DFT results

According to HSE06 + SOC, electrons as charge carriers in orthorhombic Ba2ZnZrS5 (Cmc21, #36) has a maximum power factor divided by relaxation time at 300 K of 6.8 ×10¹⁰ W/(m K² s), a maximum power factor divided by relaxation time at 600 K of 14 ×10¹⁰ W/(m K² s) and a maximum power factor divided by relaxation time at 900 K of 21 ×10¹⁰ W/(m K² s). According to HSE06 + SOC, holes in monoclinic Pd2P2O7 (C2/c, #15) (remark: The holes are so heavy that they may hop rather than move in bands, which the calculation assumes) has a maximum power factor divided by relaxation time at 300 K of 6.9 ×10¹⁰ W/(m K² s), a maximum power factor divided by relaxation time at 600 K of 6.8 ×10¹⁰ W/(m K² s) and a maximum power factor divided by relaxation time at 900 K of 6.1 ×10¹⁰ W/(m K² s). At the r²SCAN + SOC level, electrons as charge carriers in triclinic Cs2Mg(H2P2O7)2·2H2O (P-1, #2) shows a maximum power factor divided by relaxation time at 300 K of 3.0 ×10¹⁰ W/(m K² s), a maximum power factor divided by relaxation time at 600 K of 8.2 ×10¹⁰ W/(m K² s) and a maximum power factor divided by relaxation time at 900 K of 15 ×10¹⁰ W/(m K² s). At the HSE06 + SOC level, electrons as charge carriers in orthorhombic CuAlZrS4 (Imma, #74) shows a largest ratio of power factor to scattering time at 300 K with a thermopower of at least 100 μV/K in magnitude of 2.5 ×10¹⁰ W/(m K² s), a largest ratio of power factor to scattering time at 600 K with a thermopower of at least 100 μV/K in magnitude of 8.9 ×10¹⁰ W/(m K² s) and a largest ratio of power factor to scattering time at 900 K with a thermopower of at least 100 μV/K in magnitude of 20 ×10¹⁰ W/(m K² s). According to HSE06 + SOC, electrons as charge carriers in tetragonal Ba2HfO4 (I4/mmm, #139) has a maximum power factor divided by relaxation time at 300 K of 7.0 ×10¹⁰ W/(m K² s), a maximum power factor divided by relaxation time at 600 K of 26 ×10¹⁰ W/(m K² s) and a maximum power factor divided by relaxation time at 900 K of 48 ×10¹⁰ W/(m K² s). According to r²SCAN + SOC, holes in orthorhombic Ba2Si5N8 (Pmn21, #31) has a maximum power factor divided by relaxation time at 300 K of 18 ×10¹⁰ W/(m K² s), a maximum power factor divided by relaxation time at 600 K of 25 ×10¹⁰ W/(m K² s) and a maximum power factor divided by relaxation time at 900 K of 27 ×10¹⁰ W/(m K² s). According to r²SCAN + SOC, holes in orthorhombic MgGeN2 has a maximum power factor divided by relaxation time at 300 K of 10 ×10¹⁰ W/(m K² s), a maximum power factor divided by relaxation time at 600 K of 25 ×10¹⁰ W/(m K² s) and a maximum power factor divided by relaxation time at 900 K of 33 ×10¹⁰ W/(m K² s). At the HSE06 + SOC level, holes in orthorhombic Li2CaTa2O7 (Cmcm, #63) shows a maximum power factor divided by relaxation time at 300 K of 15 ×10¹⁰ W/(m K² s), a maximum power factor divided by relaxation time at 600 K of 26 ×10¹⁰ W/(m K² s) and a maximum power factor divided by relaxation time at 900 K of 30 ×10¹⁰ W/(m K² s). According to HSE06 + SOC, holes in tetragonal Ca4BiAsO (I4mm, #107) has a largest ratio of power factor to scattering time at 600 K with a thermopower of at least 100 μV/K in magnitude of 9.6 ×10¹⁰ W/(m K² s) and a largest ratio of power factor to scattering time at 900 K with a thermopower of at least 100 μV/K in magnitude of 20 ×10¹⁰ W/(m K² s). According to HSE06 + SOC, electrons as charge carriers in rhombohedral InGaAsP (R3m, #160) has a maximum power factor divided by relaxation time at 300 K of 1.2 ×10¹⁰ W/(m K² s), a maximum power factor divided by relaxation time at 600 K of 5.5 ×10¹⁰ W/(m K² s) and a maximum power factor divided by relaxation time at 900 K of 14 ×10¹⁰ W/(m K² s). According to r²SCAN + SOC, electrons in MgBeSe2 (I-42d) has a largest ratio of power factor to scattering time at 300 K with a thermopower of at least 100 μV/K in magnitude of 2.6 ×10¹⁰ W/(m K² s), a largest ratio of power factor to scattering time at 600 K with a thermopower of at least 100 μV/K in magnitude of 7.9 ×10¹⁰ W/(m K² s) and a largest ratio of power factor to scattering time at 900 K with a thermopower of at least 100 μV/K in magnitude of 39 ×10¹⁰ W/(m K² s). According to r²SCAN + SOC, holes in La2CrO6 (C2/c) has a maximum power factor divided by relaxation time at 300 K of 20 ×10¹⁰ W/(m K² s), a maximum power factor divided by relaxation time at 600 K of 21 ×10¹⁰ W/(m K² s) and a maximum power factor divided by relaxation time at 900 K of 20 ×10¹⁰ W/(m K² s). At the HSE06 hybrid DFT level, electrons in TlNdSe2 (R-3m) shows a maximum power factor divided by relaxation time at 300 K of 22 ×10¹⁰ W/(m K² s), a maximum power factor divided by relaxation time at 600 K of 52 ×10¹⁰ W/(m K² s) and a maximum power factor divided by relaxation time at 900 K of 80 ×10¹⁰ W/(m K² s). According to r²SCAN + SOC, electrons in Rb2LaNb2O7Cl (P4/mmm) has a maximum power factor divided by relaxation time at 300 K of 7.0 ×10¹⁰ W/(m K² s), a maximum power factor divided by relaxation time at 600 K of 15 ×10¹⁰ W/(m K² s) and a maximum power factor divided by relaxation time at 900 K of 21 ×10¹⁰ W/(m K² s). At the HSE06 + SOC level, holes in zircon-type ScVO4 (I41/amd, #141) shows a maximum power factor divided by relaxation time at 300 K of 9.6 ×10¹⁰ W/(m K² s), a maximum power factor divided by relaxation time at 600 K of 27 ×10¹⁰ W/(m K² s) and a maximum power factor divided by relaxation time at 900 K of 43 ×10¹⁰ W/(m K² s). According to HSE06 hybrid DFT, holes in double perovskite Cs2NaHoCl6 has a maximum power factor divided by relaxation time at 300 K of 28 ×10¹⁰ W/(m K² s), a maximum power factor divided by relaxation time at 600 K of 44 ×10¹⁰ W/(m K² s) and a maximum power factor divided by relaxation time at 900 K of 52 ×10¹⁰ W/(m K² s).